Crystal	Space group	Case	Method	Remark	Result
Sr3V2O8	R-3m	In substituting for Sr (10-fold site), 1 in 6	PBEsol	doubtful	substitution energy 5.51 eV
BaSmCuS₃	Cmcm	-	r2SCAN	-	bulk modulus 56 GPa
Co2Pt9Zn	P4/mmm	-	r2SCAN	-	calculated band gap with spin-orbit coupling 0.00 eV
1:2 ordered perovskite Ba₃MgNb₂O₉	-	-	r2SCAN	-	calculated band gap 3.30 eV
tetragonal LaOCl (001) grown on tetragonal PbTiO₃ (100)	-	-	r²SCAN+rVV10	-	work of separation 0.63 J/m²; shortest distance across 2.64 Å; interface dipole -0.69 eV
ordered Ga₀.₅Al₀.₅P	P4̄m2	-	r2SCAN	-	lattice thermal conductivity in its best direction at 300 K by the Boltzmann equation in r2SCAN 57.28 W/(m K); rise in the lattice thermal conductivity in r2SCAN at 300 K with one isotope of each element 2.8 %
Ge5Si2	Imm2	neutral Ge vacancy (site 6 of 6), 28-atom cell	HSE06	-	calculated gap between filled and empty levels 0.000 eV
Sr₂IrSi₂	C2/m	-	r2SCAN	-	plasma frequency 2.71 eV; rms Fermi velocity 4.41 ×10⁵ m/s; resistivity times mean free path 31.2 ×10⁻¹⁶ Ω m²; lowest plasma frequency 1.79 eV; highest plasma frequency 3.57 eV; resistivity times mean free path along best axis 18.2 ×10⁻¹⁶ Ω m²